Calculated properties

monoclinic Sb3O4F in Cc, No. 9 was studied in DFT (r2SCAN), where its cell volume V (32 atoms) equals 570.6 Å³.

Y4ScAg5 in P4/mmm was studied in DFT-PBEsol, where its unit cell volume (10 atoms) equals 222.1 Å³.

Pd2In3Ga in Pn-3m was studied in DFT (r2SCAN), where its unit cell volume equals 250.3 Å³, its number of formula units Z equals 2 and its volume per atom equals 20.86 Å³.

Within DFT (LDA), Nb4H3Se2S6 in P63/mmc is found to have a unit cell volume (Z = 2) of 457.8 Å³ and a volume per atom of 15.26 Å³.